- AlGeSb [P-3m1]: vdW-DF2 unit cell volume (6 atoms) 185.7 Å³
- zinc blende GaN: PBEsol+D3(BJ) unit cell volume (8 atoms) 89.60 Å³
- HfOsCoGa [F-43m]: mBEEF unit cell volume 226.8 Å³, number of atoms in the cell 16
- LaAuAs [P6_3/mmc, #194]: DFT (r2SCAN) unit cell volume (12 atoms) 289.4 Å³
- K2Zn2Ga7P9 [Imm2, #44]: r2SCAN+rVV10 unit cell volume 854.4 Å³, number of atoms in the cell 40
- Cd3AsI2Br [Pm]: r2SCAN+rVV10 unit cell volume (Z = 1) 250.4 Å³
- TlFeS2 [Ima2, #46]: DFT (r2SCAN) unit cell volume (16 atoms) 395.8 Å³
- VTe2 [Pa-3, #205]: MACE-MPA-0 (machine-learned potential) unit cell volume 306.7 Å³, number of formula units Z 4